Simulation summary

## TaNbZn (Cmme)
DFT-r2SCAN results
CIELAB lightness: 81
CIELAB a*: 1
CIE 1976 b* coordinate: 6
chroma C*: 6

## anti-PbO-type CoSe
r²SCAN+rVV10 results
CIELAB lightness: 67
CIELAB a*: 4
CIE 1976 b* coordinate: -1
chroma C*: 4

## ScMg2In (Cmcm)
DFT-r2SCAN results
CIELAB lightness: 80
CIELAB a*: 0.00
CIE 1976 b* coordinate: 5
chroma C*: 5

## Nb2NiSn (P4/mmm)
DFT-r2SCAN results
CIELAB lightness: 76
CIELAB a*: 1
CIE 1976 b* coordinate: 4
chroma C*: 4

## SrRhIrGe2 (P4/nmm)
DFT-r2SCAN results
CIELAB lightness: 79
CIELAB a*: 4
CIE 1976 b* coordinate: 3
chroma C*: 5

## Zr3Rh2Sn3 (P-62m)
DFT-r2SCAN results
CIELAB lightness: 77
CIELAB a*: 0.00
CIE 1976 b* coordinate: -1
chroma C*: 1

## TlSn2Cl6 (C2/m)
r²SCAN+rVV10 results
CIELAB lightness: 60
CIELAB a*: 5
CIE 1976 b* coordinate: 39
chroma C*: 39

## Y6GaAl2 (Immm)
DFT-r2SCAN results
CIELAB lightness: 78
CIELAB a*: 0.00
CIE 1976 b* coordinate: 5
chroma C*: 5

## Ti2FeCu (Fm-3m)
DFT-r2SCAN results
CIELAB lightness: 75
CIELAB a*: -5
CIE 1976 b* coordinate: -4
chroma C*: 7

## Sr3Ir4Ga2 (C2/m)
DFT-r2SCAN results
CIELAB lightness: 72
CIELAB a*: 2
CIE 1976 b* coordinate: -2
chroma C*: 2

## Hf5VSb2 (I4/mcm)
DFT-r2SCAN results
CIELAB lightness: 76
CIELAB a*: 2
CIE 1976 b* coordinate: 2
chroma C*: 3

## YMg2Au2Zn2 (R-3m)
DFT-r2SCAN results
CIELAB lightness: 79
CIELAB a*: 15
CIE 1976 b* coordinate: 10
chroma C*: 18

## Sr2Pt4Al3Sn (P-4m2)
DFT-r2SCAN results
CIELAB lightness: 85
CIELAB a*: -3
CIE 1976 b* coordinate: 5
chroma C*: 6

## LaIr4Zn (P-6m2)
DFT-r2SCAN results
CIELAB lightness: 81
CIELAB a*: 1
CIE 1976 b* coordinate: 5
chroma C*: 5

## Sc6As3P2Te (C2/m)
DFT-r2SCAN results
CIELAB lightness: 69
CIELAB a*: 0.00
CIE 1976 b* coordinate: 0.00
chroma C*: 0.00

## Sc3CuC4 (Immm)
DFT-r2SCAN results
CIELAB lightness: 70
CIELAB a*: 5
CIE 1976 b* coordinate: 9
chroma C*: 10

## Pd3Bi2P (Cmcm)
DFT-r2SCAN results
CIELAB lightness: 83
CIELAB a*: -3
CIE 1976 b* coordinate: 3
chroma C*: 4

## CaMgCu (Cmcm)
DFT-r2SCAN results
CIELAB lightness: 90
CIELAB a*: 0.00
CIE 1976 b* coordinate: 4
chroma C*: 4

## Ti5Au2Si2 (Cmce)
DFT-r2SCAN results
CIELAB lightness: 77
CIELAB a*: 2
CIE 1976 b* coordinate: 1
chroma C*: 2

## Mg6AgGa (I4/mmm)
DFT-r2SCAN results
CIELAB lightness: 95
CIELAB a*: 0.00
CIE 1976 b* coordinate: 0.00
chroma C*: 0.00

## Mn3Si4 (I4/mmm)
DFT-r2SCAN results
CIELAB lightness: 75
CIELAB a*: -2
CIE 1976 b* coordinate: 3
chroma C*: 3

## BaPd2H4 (I4_1/a)
DFT-r2SCAN results
CIELAB lightness: 64
CIELAB a*: 12
CIE 1976 b* coordinate: 7
chroma C*: 14

## PuOs2 (P63/mmc)
DFT-r2SCAN results
CIELAB lightness: 83
CIELAB a*: 0.00
CIE 1976 b* coordinate: 2
chroma C*: 2

## Y2ScZn6 (P6/mmm)
DFT-r2SCAN results
CIELAB lightness: 77
CIELAB a*: 3
CIE 1976 b* coordinate: 19
chroma C*: 19